We ran HSE06 on LaPt4Ni in P-31m and found that its density of electronic states g(E) within roughly 0.4 eV on either side of the Fermi level is 0.533 states/eV per atom. When neutral silicon on the germanium site (site 4 of 7) in monoclinic CGe$_{7}$Si$_{4}$ in Cm, No. 8 (36-atom simulation cell) is calculated with r2SCAN, the density of electronic states g(E) within roughly 0.4 eV on either side of the Fermi level is 0.066 states/eV per atom. We ran HSE06 on Si substituting for Al (site 2 of 4) in Hf3NbAl8 in Cm (1 in 24) and found that its density of electronic states g(E) within roughly 0.4 eV on either side of the Fermi level is 0.357 states/eV per atom. We ran r2SCAN on substitutional lithium on the silver site in tetragonal AgTa$_{8}$ in I4/mmm, No. 139 (site fraction 1/5) and found that its density of electronic states g(E) within roughly 0.4 eV on either side of the Fermi level is 0.882 states/eV per atom. When ZrPt3Se5Te3 in P3m1 (+0.75% shear strain between [11-20] and [1-100]) is calculated with rev-vdW-DF2, the density of electronic states g(E) within roughly 0.4 eV on either side of the Fermi level is 0.347 states/eV per atom, the E(ε) − E(0) is 0.185 meV per atom and the shear stress σ$_{s}$ is 0.349 GPa. When Al substituting for Si in La3Pd2Si2N3 in I4/mmm (1 in 10) is calculated with r²SCAN+SOC, the density of electronic states g(E) within roughly 0.4 eV on either side of the Fermi level is 0.319 states/eV per atom. We ran MS-B86bl on a neutral Al interstitial in Ti2AlN in R3m (28-atom cell) (remark: doubtful: the cell, or its vacuum, may be too small for this result) and found that its density of electronic states g(E) within roughly 0.4 eV on either side of the Fermi level is 0.366 states/eV per atom. We ran WC on magnetite (Fe$_{3}$O$_{4}$) and found that its density of electronic states g(E) within roughly 0.4 eV on either side of the Fermi level is 1.172 states/eV per atom, its spin polarization near the Fermi level is -22.15 % and its largest local magnetic moment (spin contribution) is 3.562 μB. In experiments on it, the ordered moment is 3.7 μB (powder, for Fe, 298 K, B (octahedral) site, room temperature uncertain). When In2SbAs in P-6m2 (at 3 GPa) is calculated with r²SCAN-L, the density of electronic states g(E) within roughly 0.4 eV on either side of the Fermi level is 0.424 states/eV per atom. When substitutional zinc on the gallium site (site 1 of 5) in orthorhombic Ba$_{2}$CuGa$_{7}$ in C222, No. 21 (site fraction 1/21) is calculated with r²SCAN+SOC, the density of electronic states g(E) within roughly 0.4 eV on either side of the Fermi level is 0.359 states/eV per atom. When cubic Au$_{12}$CuZn$_{3}$ in Im$\bar{3}$m, No. 229 (+1.2% isotropic strain within the (001) plane) is calculated with PBEsol (remark: doubtful: the k-mesh, or the interpolation on it, may be too coarse), the density of electronic states g(E) within roughly 0.4 eV on either side of the Fermi level is 0.326 states/eV per atom. We ran LDA on cubic Ni$_{4}$PdSc in F$\bar{4}$3m, No. 216 and found that its density of electronic states g(E) within roughly 0.4 eV on either side of the Fermi level is 1.321 states/eV per atom.